We ran DFT (r2SCAN) on interstitial O in Ba5Sn2O9 (C2/m) and found that its single-atom oxygen binding energy in the host is 0.81 eV, its relaxation volume of one O interstitial is 7.1 Å3 and its ΔM_tot of the cell on adding one O atom is 0.00 Bohr magnetons.